DFT results

Task: estimate the QSGW with the vertex result for O8PbSn3 (Immm).
Answer: band gap by QSGW with the vertex 3.14 eV and least direct gap by QSGW with the vertex 3.23 eV